Calculated properties

compound	symmetry	method	result
InPa$_2$Se$_6$	C2/m, No. 12	r²SCAN+rVV10	energy above hull 7 meV/atom; cohesive energy 4.93 eV/atom; states at Fermi level 0.29 per eV per atom; unenhanced Sommerfeld coefficient 6.03 mJ/(mol K²); density 7.71 g/cm³; formation energy with spin-orbit coupling -1.319 eV/atom
Rh$_3$Zn$_2$Ga	P4/mmm, No. 123	r²SCAN	energy above hull 12 meV/atom; cohesive energy 4.28 eV/atom; states at Fermi level 0.33 per eV per atom; unenhanced Sommerfeld coefficient 4.74 mJ/(mol K²); density 10.57 g/cm³
Ba2Pt4InSn3	P-4m2	r²SCAN	energy above hull 8 meV/atom; cohesive energy 4.75 eV/atom; states at Fermi level 0.58 per eV per atom; unenhanced Sommerfeld coefficient 13.6 mJ/(mol K²); density 10.43 g/cm³; formation energy with spin-orbit coupling -0.817 eV/atom
PdPtAg	P3m1, No. 156	r²SCAN	energy above hull 28 meV/atom; cohesive energy 4.26 eV/atom; states at Fermi level 1.02 per eV per atom; unenhanced Sommerfeld coefficient 7.23 mJ/(mol K²); density 14.47 g/cm³; formation energy with spin-orbit coupling -0.041 eV/atom
SrY2Ir2	I4/mmm	r²SCAN	energy above hull 83 meV/atom; cohesive energy 5.47 eV/atom; states at Fermi level 0.33 per eV per atom; unenhanced Sommerfeld coefficient 3.90 mJ/(mol K²); density 8.39 g/cm³; formation energy with spin-orbit coupling -0.590 eV/atom
NiRuIr$_2$	P4/mmm, No. 123	r²SCAN	energy above hull 40 meV/atom; cohesive energy 6.30 eV/atom; states at Fermi level 1.17 per eV per atom; unenhanced Sommerfeld coefficient 11.04 mJ/(mol K²); density 17.14 g/cm³; formation energy with spin-orbit coupling -0.007 eV/atom
La12Rh2Ir5	C2/m	r²SCAN	energy above hull 67 meV/atom; cohesive energy 5.57 eV/atom; states at Fermi level 0.78 per eV per atom; unenhanced Sommerfeld coefficient 35.0 mJ/(mol K²); density 8.09 g/cm³; formation energy with spin-orbit coupling -0.622 eV/atom
PdPt$_6$Zn$_5$	Immm, No. 71	r²SCAN	energy above hull 0.0 meV/atom; cohesive energy 4.34 eV/atom; states at Fermi level 0.33 per eV per atom; unenhanced Sommerfeld coefficient 9.4 mJ/(mol K²); density 15.48 g/cm³; formation energy with spin-orbit coupling -0.518 eV/atom